Simulation summary

We ran r2SCAN on C2GaGeV4 (space group P-6m2) and found that its energy above hull is 2 meV/atom, its cohesive energy is 5.64 eV/atom, its states at Fermi level is 0.43 per eV per atom, its unenhanced Sommerfeld coefficient is 8.08 mJ/(mol K²) and its density is 6.54 g/cm³.
When InMg6Zn (space group P-6m2) is calculated with r2SCAN, the energy above hull is 25 meV/atom, the cohesive energy is 1.83 eV/atom, the states at Fermi level is 0.33 per eV per atom, the unenhanced Sommerfeld coefficient is 6.32 mJ/(mol K²) and the density is 3.23 g/cm³.